DFT results

La₂Zr₂O₇(110) [Fd3̄m] on top of CdZnTe₂(100) [P4̄m2] [zincblende (110)] by r2SCAN+rVV10 with HSE06 band edges -> valence band offset ΔE_v (positive if lower in CdZnTe₂) -2.48 eV, conduction band offset ΔE_c (positive if lower in CdZnTe₂) 1.53 eV
CoRhCl₆ (R3̄, rhombohedral) by optPBE-vdW -> net magnetization 0.47 μ_B/atom
CsRbAu₂O₂ (Amm2, orthorhombic) by r2SCAN + spin-orbit coupling -> magnitude of the valence-band spin splitting 0.00 meV, valence-band spin-splitting coefficient α 0.15 eV Å, conduction-band spin splitting 26 meV
half-Heusler MgAuSn (F-43m) by DFT (r2SCAN) -> N(E_F) 0.33 per eV per atom